* NiIrCu6 (P4/mmm): vdW-DF-cx unit cell volume 93.90 Å³, number of atoms in the cell 8
* ScRuZn$_2$ (I4/mmm): r2SCAN unit cell volume (Z = 2) 119.8 Å³